crystal; symmetry; functional; result
tetragonal Na2LaCeF8; I-4m2; r2SCAN+U shifted to the HSE06 gap; "static refractive index n(0) 1.46; high-frequency dielectric constant 2.13; n at 589 nm 1.47; long-wavelength birefringence 0.010; Δn at 589 nm 0.011; reciprocal dispersive power 100"
cubic Cs2MnVBr6; Fm-3m; r2SCAN+U+rVV10 shifted to the HSE06 gap; "static refractive index n(0) 1.88; high-frequency dielectric constant 3.52; n at 589 nm 1.92; reciprocal dispersive power 29; lowest photon energy with direct absorption coefficient α_dir ≥ 1 μm⁻¹ 4.63 eV; calculated onset–gap separation (E_onset − E_gap) 1.56 eV"
orthorhombic FeP3O9; P212121; r2SCAN+U shifted to the HSE06 gap; "static refractive index n(0) 1.69; high-frequency dielectric constant 2.85; n at 589 nm 1.71; long-wavelength birefringence 0.008; Δn at 589 nm 0.010; reciprocal dispersive power 36"
hexagonal La3MgAlS7; P63; r2SCAN shifted to the HSE06 gap; "static refractive index n(0) 2.41; high-frequency dielectric constant 5.81; n at 589 nm 2.53; long-wavelength birefringence 0.038; Δn at 589 nm 0.042; reciprocal dispersive power 16"
monoclinic Li2Cr2TiS6; C2/m; r2SCAN shifted to the HSE06 gap; "static refractive index n(0) 2.96; high-frequency dielectric constant 8.75; n at 589 nm 3.92; long-wavelength birefringence 0.539; Δn at 589 nm 1.660; lowest photon energy with direct absorption coefficient α_dir ≥ 1 μm⁻¹ 1.85 eV"
orthorhombic SrSnO2; Pmmn; r2SCAN+rVV10 shifted to the HSE06 gap; "static refractive index n(0) 2.26; high-frequency dielectric constant 5.12; long-wavelength birefringence 0.393; Δn at 589 nm 0.172; lowest photon energy with direct absorption coefficient α_dir ≥ 1 μm⁻¹ 1.89 eV; calculated onset–gap separation (E_onset − E_gap) 0.10 eV"
monoclinic Na3ReO4(OH)2; P21/m; r2SCAN shifted to the HSE06 gap; "static refractive index n(0) 1.85; high-frequency dielectric constant 3.42; n at 589 nm 1.91; long-wavelength birefringence 0.137; Δn at 589 nm 0.151; reciprocal dispersive power 21"
triclinic C17H13NO5; P-1; r2SCAN+rVV10 shifted to the HSE06 gap; "static refractive index n(0) 1.97; high-frequency dielectric constant 3.88; n at 589 nm 2.18; long-wavelength birefringence 0.863; Δn at 589 nm 1.274; lowest photon energy with direct absorption coefficient α_dir ≥ 1 μm⁻¹ 2.81 eV"
monoclinic FeSnF4; C2/c; r2SCAN+U shifted to the HSE06 gap; "static refractive index n(0) 1.81; high-frequency dielectric constant 3.28; n at 589 nm 1.89; long-wavelength birefringence 0.166; Δn at 589 nm 0.269; lowest photon energy with direct absorption coefficient α_dir ≥ 1 μm⁻¹ 2.47 eV"
monoclinic Ba2(CN2)ICl; Cm; r2SCAN+rVV10 shifted to the HSE06 gap; "static refractive index n(0) 1.81; high-frequency dielectric constant 3.27; n at 589 nm 1.85; long-wavelength birefringence 0.198; Δn at 589 nm 0.218; reciprocal dispersive power 31"
orthorhombic Ag3(NO3)2(N3); Cmc21; r2SCAN shifted to the HSE06 gap; "static refractive index n(0) 1.96; high-frequency dielectric constant 3.83; n at 589 nm 2.03; long-wavelength birefringence 0.558; Δn at 589 nm 0.644; reciprocal dispersive power 18"
tetragonal CH3EuO7S; P43; r2SCAN+rVV10 shifted to the HSE06 gap; "static refractive index n(0) 1.75; high-frequency dielectric constant 3.05; n at 589 nm 1.86; long-wavelength birefringence 0.045; Δn at 589 nm 0.061; reciprocal dispersive power 4.4"